{"formula": "Ru2SiZn", "sg": "Fm-3m", "case": "element: Zn", "xc": "PBEsol, harmonic", "PBEsol first phonon gap edge ratio (upper/lower, 1 if gapless)": 1, "harmonic ZPVE at the GGA-PBEsol level [meV/atom]": 38.0, "harmonic lattice entropy at 298 K from PBEsol phonons [J/(mol K)]": 113.2, "mean vibration frequency ⟨ω⟩ of zinc atoms with the PBEsol functional [1/cm]": 216, "PBEsol average force constant of zinc [N/m]": 196, "1D u_rms (Zn, 0 K, PBEsol) [Å]": 0.0373}
{"formula": "BrLuO4Y2", "sg": "Cmcm", "xc": "PBEsol, quasi-harmonic to first order, at constant pressure, with the electrons' part, if any", "molar heat capacity Cp at 300 K using the PBEsol functional [J/(mol K)]": 167.2}
{"formula": "AlB2-type B2Y", "xc": "PET-OMAD-S (machine-learned potential)", "standard entropy at 298.15 K [J/(mol K)]": 45.99}
{"formula": "ordered In0.5Al0.5N", "sg": "R3m", "xc": "PBEsol", "standard entropy at 298.15 K [J/(mol K)]": 33.06}
{"formula": "CHfNTa", "sg": "P4/mmm", "xc": "PET-OMAD-S (machine-learned potential)", "standard entropy at 298.15 K [J/(mol K)]": 89.48}
{"formula": "zircon-type O4SiZr", "case": "pressure: 10 GPa", "xc": "PBEsol", "lowest optical-branch frequency at the BZ center (negative for an imaginary mode) [1/cm]": 82.78, "mean linear expansion coefficient α at 300 K [10⁻⁶/K]": 1.410, "overall Grueneisen parameter (T = 300 K)": 0.433, "isobaric heat capacity at 300 K [J/(mol K)]": 98.58, "standard entropy at 298.15 K [J/(mol K)]": 84.00, "experiment": "O4SiZr (zircon, I41/amd) at ambient pressure: linear thermal expansion coefficient 4.1 10⁻⁶/K, Grüneisen parameter 0.89 (from thermal expansion, bulk modulus and specific heat, from elastic constants), heat capacity 101 J/(mol K) (294 to 324 K, mean over range), standard entropy 20.2 cal/(mol K) (298 K)"}
{"formula": "body-centered cubic Mo", "xc": "PET-OMAD-S (machine-learned potential)", "mean linear expansion coefficient α at 300 K [10⁻⁶/K]": 5.488, "overall Grueneisen parameter (T = 300 K)": 1.690, "isobaric heat capacity at 300 K [J/(mol K)]": 23.45, "standard entropy at 298.15 K [J/(mol K)]": 29.04, "experiment": "linear thermal expansion coefficient 4.8 10⁻⁶/K (bcc, 273 to 373 K), Grüneisen parameter 1.57 (bcc, 298 K, from expansion, compressibility and heat capacity), heat capacity 23.7 J/(mol K) (298 K), standard entropy 6.83 cal/(mol K) (298 K, low-temperature calorimetry)"}
{"formula": "L10 PdAu", "sg": "P4/mmm", "xc": "LDA", "mean linear expansion coefficient α at 300 K [10⁻⁶/K]": 10.47, "overall Grueneisen parameter (T = 300 K)": 2.506, "isobaric heat capacity at 300 K [J/(mol K)]": 50.26, "standard entropy at 298.15 K [J/(mol K)]": 78.54}